Ni2Cu3 (space group R-3m) was studied in r²SCAN, where its mean Ni Bader volume equals 11.1 Å³ and its mean Cu Bader volume equals 10.9 Å³.
orthorhombic Pd₆Pt₅Sn (space group Cmmm) was studied in r²SCAN, where its mean Pd Bader volume equals 14.4 Å³, its mean Pt Bader volume equals 16.8 Å³ and its mean Sn Bader volume equals 14.0 Å³.
Within r2SCAN+rVV10, triclinic C₁₂H₁₀ClIN₂ (space group P1̄) is found to have a mean C Bader volume of 10.5 Å³, a mean H Bader volume of 6.1 Å³, a mean N Bader volume of 12.4 Å³, a mean I Bader volume of 56.8 Å³ and a mean Cl Bader volume of 28.3 Å³.
trigonal CsPbYI₆ (space group P312) was studied in r2SCAN+rVV10, where its mean Cs Bader volume equals 41.5 Å³, its mean Pb Bader volume equals 27.0 Å³, its mean Y Bader volume equals 16.1 Å³ and its mean I Bader volume equals 56.2 Å³.
Within r2SCAN+U, orthorhombic CrO₂ (chromium dioxide) (space group Pnma) is found to have a mean Cr Bader volume of 6.9 Å³ and a mean O Bader volume of 12.2 Å³.
Within r²SCAN, orthorhombic LuAlO₃ (LuAP) (space group Imma) is found to have a mean Lu Bader volume of 11.6 Å³, a mean Al Bader volume of 3.0 Å³ and a mean O Bader volume of 11.7 Å³.
monoclinic Y₆CuSe₃S₂ (space group C2/m) was studied in r²SCAN, where its mean Y Bader volume equals 16.0 Å³, its mean Cu Bader volume equals 30.7 Å³, its mean Se Bader volume equals 31.5 Å³ and its mean S Bader volume equals 27.7 Å³.
orthorhombic La₂GeNbN₅ (space group Cmc2₁) was studied in r²SCAN, where its mean La Bader volume equals 17.9 Å³, its mean Ge Bader volume equals 9.1 Å³, its mean Nb Bader volume equals 10.4 Å³ and its mean N Bader volume equals 13.9 Å³.